Calculated properties

crystal  space group  theory  result
lithium cadmium manganese fluoride (Li2CdMnF6)  R3, rhombohedral  r²SCAN+U  atomic volume 11.3 Å^3/atom
Sn3GeO8  C2/m, monoclinic  HSE06@PBE  calculated largest eigenvalue gap in the neighborhood of the Fermi level 2.741 eV; calculated electronic gap between occupied and empty levels 2.741 eV
gadolinium osmium oxide (Gd2OsO7)  Cmcm, orthorhombic  DFT-r2SCAN  atomic volume 15.8 Å^3/atom
La-Zn-In compound LaZnIn3  I4mm, tetragonal  PBEsol, harmonic  lowest zone-centre optic phonon wavenumber calculated with PBEsol (negative when imaginary) 22 1/cm; ω_max(Γ) (PBEsol, no NAC) 223 1/cm; PBEsol frequency of the softest cell-doubling mode (negative values denote imaginary modes) 30 1/cm; PBEsol frequency of the most unstable phonon mode (negative, or 0 if no mode is unstable) 0 1/cm; ω_max (PBEsol phonons) 228 1/cm; average phonon wavenumber in GGA-PBEsol 106 1/cm